Simulation summary

Q: What does r2SCAN give for the cesium copper selenide CsCu4Se3 [P4/mmm]?
A: The interband part of Im ε(ω) at a photon energy of 3 eV is 2.6 and the interband part of Im ε(ω) at a photon energy of 5 eV is 7.1.

Q: What does r2SCAN give for Zr3Pd4 intermetallic [R-3]?
A: The volume-normalized absorption cross section of a small nanosphere in water (400–700 nm) is 15 μm²/μm³ and the volume-normalized absorption cross section of a small nanosphere in water (700–1350 nm) is 5.6 μm²/μm³.

Task: estimate the r2SCAN result for AgAuZnGeTe4 [I-4] (1/1 superlattice).
Answer: enthalpy of formation -0.19 eV atom⁻¹

Task: estimate the r2SCAN+U result for the barium indium vanadium fluoride BaInVF6 [P3m1].
Answer: m_e* 29.00 m_0

Q: What does r2SCAN + spin-orbit coupling give for Ga3AsTe2Se [Cm] (remark: The undoped crystal's own electrons and holes change the coefficient by 10 μV/K or more up to 10¹⁸ per cm³ at 900 K, and the second set's often at heavier doping and lower temperature too. Those values hang on the gap, and on giving electrons and holes the same relaxation time. r2SCAN usually makes a gap too narrow. HSE06 gives these bands a gap of 1.31 eV)?
A: The S_undoped(600 K) is -454 μV K⁻¹ and the S_undoped(900 K) is -354 μV K⁻¹.

Task: estimate the r2SCAN result for ScZr2Fe [Pnma].
Answer: largest sphere-integrated spin magnetic moment 1.48 μB and ΔE (lowest non-altermagnetic order minus lowest altermagnetic order) -9.3 meV per magnetic atom

Task: estimate the r2SCAN result for the calcium manganese nickel arsenide CaMnNiAs2 [I-4m2].
Answer: enthalpy of formation -0.72 eV atom⁻¹

Q: What does HSE06 give for V2Ru intermetallic [P-3m1]?
A: The enthalpy of formation is -0.47 eV atom⁻¹.

Task: estimate the r2SCAN result for the magnesium iridium zinc silicide MgIrZnSi [P63mc].
Answer: first-neighbor distance r(Ir–Si) 2.37 Å and first-neighbor distance r(Mg–Zn) 2.71 Å

Q: What does r2SCAN give for the lithium cerium copper phosphide LiCeCu2P2 [P-3m1]?
A: The reflectivity at 450 nm is 40 %, the reflectivity at 550 nm is 45 %, the reflectivity at 633 nm is 47 % and the reflectivity at 650 nm is 47 %.

Task: estimate the r2SCAN result for the (010) surface of Cu2MnSiS4 [Pmn21] (ending in 2 S over 2 Cu).
Answer: Δz of surface S (positive away from the slab center) 0.07 Å

Task: estimate the r2SCAN+rVV10 result for zirconium nitride fluoride [R-3m].
Answer: volume per atom 11.7 Å³/atom

Task: estimate the r2SCAN+U result for the barium nickel scandium oxide BaNi2Sc8O15 [Cmc21].
Answer: volume per atom 12.0 Å³/atom

Task: estimate the HSE06 result for the potassium hafnium sulfide K2Hf2S5 [C2/c].
Answer: calculated electronic band gap 3.07 eV

Q: What does PBEsol give for BaLi2Ga intermetallic [R-3m]?
A: The volume per atom is 25.9 Å³/atom.

Q: What does HSE06 give for SrAg2Y intermetallic [Fm-3m] (using the SrMg2Y cell parameters)?
A: The N(E) within ~0.2 eV of E_F is 0.817 states/eV per atom and the Fermi velocity averaged over the Fermi surface is 5.494 10⁵ m/s.

Q: What does PBEsol give for Ir3Au intermetallic [R-3m]?
A: The lowest zone-centre optic mode frequency (negative when imaginary) is 61.35 cm-1.

Task: estimate the r2SCAN result for the (10-10) facet of LaRhSn intermetallic [P-62m] (12.8 Å thick film).
Answer: vacuum work function 2.66 eV

Task: estimate the HSE06 result for As on Se's site in SrLaAsSe [R3m].
Answer: acceptor ionization energy (0/-1) 0.03 eV and (0/-1) CTL below the CBM 1.33 eV

Task: estimate the r2SCAN result for LaScNi2Sn2 intermetallic [P-3m1] (at 1 GPa).
Answer: N(E) within ~0.2 eV of E_F 0.421 states/eV per atom

Q: What does the study of doping limits (r2SCAN+rVV10, against HSE06's band edges) give for the copper cadmium aluminum telluride CuCdAlTe3 [Cm]?
A: The n-type doping limit below the conduction band minimum is 0.81 eV, the p-type Fermi level limit above E_v is -0.09 eV and the larger of the doping-limit offsets E_C − E_lim(n) and E_lim(p) − E_V is 0.81 eV.

Q: What does r2SCAN give for La4AlSn8 intermetallic [Pmm2]?
A: The mean La Bader volume is 24.7 Å3, the mean Al Bader volume is 13.5 Å3 and the mean Sn Bader volume is 33.1 Å3.

Q: What does r2SCAN give for ScHfAu6 intermetallic [Pmm2]?
A: The partial DOS of Sc 3d states at E_F per eV and Sc atom is 0.53, the partial DOS of Hf 5d states at E_F per eV and Hf atom is 0.78 and the partial DOS of Au 5d states at E_F per eV and Au atom is 0.063.

Task: estimate the r2SCAN+rVV10 and r2SCAN result for iodosyl sulfate [C2/c].
Answer: electron–LO-phonon coupling constant α_e 2.89, conduction-band polaron binding energy 138 meV, electron effective mass including polaronic renormalisation 1.6 m_0 and averaged LO-phonon energy E_LO 48 meV